DFT results

| formula | symmetry | system | functional | remark | result |
|---|---|---|---|---|---|
| cubic Cu4MnZr | F-43m, cubic | - | DFT-r2SCAN | - | V/N 13.8 A^3/atom |
| Ge4Si3C | Pm | - | DFT-r2SCAN | without LO-TO splitting | highest phonon wavenumber at q = 0 (without LO–TO splitting) 601 1/cm |
| orthorhombic B8P6SbAs | Amm2, orthorhombic | uniaxial [001] strain of -2.4% | DFT-PBEsol | - | directional harmonic mean hole mass ⟨1/m_h*⟩⁻¹ 0.374 m_0; total energy per atom referenced to zero strain 6.297 meV per atom; uniaxial stress (+ tensile, − compressive) -6.585 GPa |
| orthorhombic Al4AuSr | Cmcm, orthorhombic | - | DFT-r2SCAN | - | Fermi-level DOS projected onto Sr 4d orbitals (per eV per Sr atom) 0.33; Fermi-level DOS projected onto Au 5d orbitals (per eV per Au atom) 0.053; Fermi-level DOS projected onto Al 3p orbitals (per eV per Al atom) 0.22 |
| tetragonal BeSiP2 | I-42d, tetragonal | - | DFT-r2SCAN | - | lowest Γ-point phonon frequency excluding acoustic modes (imaginary reported as negative) 197.8 1/cm; average κ_L at room temperature 123.3 W/m·K; phonon thermal conductivity κ_ph in the plane normal to c at room temperature 119.6 W/m·K; lattice thermal conductivity κ_L along c at room temperature 130.9 W/m·K; mean κ_lat of the monoisotopic crystal at room temperature 125.6 W/m·K |
| orthorhombic RuTlCsF6 | Imm2, orthorhombic | - | DFT-r2SCAN | - | formation energy per atom -2.31 eV atom⁻¹ |
| Y3Hf3CoTe2 | P-62m | - | DFT-r2SCAN | - | principal EFG component V_zz at the Y site 6.84 ×10²¹ V/m²; EFG asymmetry parameter η at the Y site 0.97; principal EFG component V_zz at the Hf site -14.6 ×10²¹ V/m²; EFG asymmetry parameter η at the Hf site 0.16; Hf quadrupolar coupling constant C_Q (absolute value) 1194 MHz; Hf NQR frequency ν_NQR (highest line) 255 MHz |
| triclinic C10H24Cu2N4O8 | P-1, triclinic | at 1 gigapascals | rVV10 | not the ground state; doubtful: two programs disagree under rVV10 | directional harmonic mean hole mass ⟨1/m_h*⟩⁻¹ 3.515 m_0; largest atomic spin magnetic moment 0.000 μ_B |
| CaLa3Al8 | P3m1 | - | DFT-r2SCAN | - | mean interband ε″ (800–2500 nm) 46 |
| Nb deposited on InGaAs2(110) | - | - | r2SCAN with HSE06 band edges | this method failed a lab check: a barrier's change between two contacts on one III–V crystal; this method failed a lab check: a barrier's change between two nitrides or other such compounds on Si or Ge | φ_Bn -0.09 eV; φ_Bp 0.61 eV |
| K2NpSbO6 | Fm-3m | - | DFT-r2SCAN | - | VB effective density of states at room temperature 5.1e+19 cm^-3; VB1–VB2 splitting in the spin channel of the VBM 0.85 eV; depth of the opposite-spin valence-band top below the VBM 1.66 eV |
| monoclinic SnVS2Se2 | Pm, monoclinic | biaxially strained by +3% in the (100) plane | DFT (LDA) | - | V/N 20.9 A^3/atom |
| monoclinic gallium tantalate | C2/m, monoclinic | absolute temperature 600 K | DFT-r2SCAN | - | size of cubic forces relative to harmonic forces in per cent for classical thermal motion 19; % of heat-carrying phonon scattering from 4ph processes 16; percentage of lattice thermal conductivity from wave-like tunnelling 16 |
| monoclinic Y6Ge2Te3S | C2/m, monoclinic | - | r2SCAN+rVV10 | - | elastic tensor component C44 73.3 GPa; elastic tensor component C55 40.4 GPa; elastic tensor component C66 34.8 GPa; elastic tensor component C15 17.9 GPa; elastic tensor component C25 -9.9 GPa; elastic tensor component C35 -8.7 GPa |
| hexagonal MgTe(11-20) contacted by tetragonal TiH2(101) | - | - | r2SCAN+rVV10 with HSE06 band edges | this method failed a lab check: a barrier's change between two metals on one substrate | φ_Bn 1.17 eV; φ_Bp 1.94 eV |
| rhombohedral CuGeAsS | R3m, rhombohedral | - | HSE06+SOC | - | intrinsic carrier concentration at room temperature 2.3e+15 cm^-3; intrinsic carrier concentration at 600 K 3.9e+17 cm^-3; intrinsic carrier concentration at 900 K 3.6e+18 cm^-3 |
| CaGe5Br12 | C2/m | - | r2SCAN+rVV10 | - | ΔE_hull 14 meV per atom; cohesion energy 3.08 eV atom⁻¹; calculated density 4.24 g/cm³ |
| monoclinic IrLa2O6 | P21/c, monoclinic | - | DFT-r2SCAN | - | calculated E_g 0.85 eV |
| monoclinic RhSbTe4 | P2/m, monoclinic | - | r2SCAN+rVV10 | - | elastic tensor component C44 35.0 GPa; elastic tensor component C55 31.9 GPa; elastic tensor component C66 25.2 GPa; elastic tensor component C15 5.6 GPa; elastic tensor component C25 -16.2 GPa; elastic tensor component C35 16.4 GPa |
| tetragonal In2ScYN4 | I4/mmm, tetragonal | - | r2SCAN0 | - | calculated max. energy gap near E_F 1.851 eV; calculated E_gap (HOMO-LUMO) 1.851 eV |
| tetragonal InMnCu2S4 | I-42m, tetragonal | - | DFT-HSE06 | - | calculated E_g 0.00 eV |
| (010)-oriented orthorhombic Zn4CdSe3Te2 surface | Imm2, orthorhombic | slab thickness = 6.3 Å | vdW-DF-C09 | - | surface electron affinity 3.76 eV |
| monoclinic AlRh2Ti6 | C2/m, monoclinic | - | DFT-r2SCAN | - | shear modulus of elasticity 61.1 GPa; Young's modulus 160 GPa; Poisson ratio 0.31; calculated density 6.11 g/cm³; bulk modulus (K) 139 GPa; elastic anisotropy (universal index) 0.40 |
| Sc2PtGa3 | P3m1 | - | DFT-r2SCAN | - | D(E_F) 0.54 per eV per atom |
| In(101) bonded to ZrSiO4(100) | - | - | r2SCAN+rVV10 with HSE06 band edges | - | φ_Bn 1.67 eV |
| cubic ZnPtZr6 | Pm-3, cubic | - | r2SCAN+SOC | - | DOS near E_F (about ±0.2 eV) 1.181 states/eV per atom |
| (011)-oriented α-cesium pentaborate surface | - | B-terminated, with O beneath, from the bulk band edges | DFT-HSE06 | - | E_vac − E_VBM 8.65 eV |
| orthorhombic TiKRb2Br6 | Pmmn, orthorhombic | - | r2SCAN+U+rVV10 | - | depth of the other spin channel's band edge below the valence band maximum 1.06 eV; opposite-spin conduction band edge above the CBM 0.67 eV |
| monoclinic LiNaSb2S4 | C2, monoclinic | - | r2SCAN shifted to the HSE06 gap | - | calculated absorption onset relative to the band gap 0.37 eV; energy at which direct absorption first reaches 10 per micrometre 2.32 eV; optical absorption coefficient for vertical transitions at a wavelength of 589 nm 4.8 per μm; ideal PCE at 0.5 μm absorber thickness (direct transitions only) 23.2 % |
| orthorhombic AgPSe | Pnma, orthorhombic | holes in the valence band | HSE06+SOC | - | Seebeck coefficient α for a doping density of 1e+18/cm³ at room temperature -28 μV/K; Seebeck coefficient α for a doping density of 1e+19/cm³ at room temperature 76 μV/K; Seebeck coefficient α for a doping density of 1e+20/cm³ at room temperature 70 μV/K; Seebeck coefficient α for a doping density of 1e+21/cm³ at room temperature 29 μV/K |
| cubic Pd5AgS8 | F-43m, cubic | - | DFT-r2SCAN | - | calculated density 5.70 g/cm³; signed distance to the hull of all other phases (positive above) 81 meV per atom; cohesion energy 3.64 eV atom⁻¹; D(E_F) 0.47 per eV per atom |
| tetragonal Bi3Sn4Cs | P4/mmm, tetragonal | - | AM05 | without LO-TO splitting | highest phonon wavenumber at q = 0 (without LO–TO splitting) 140 1/cm |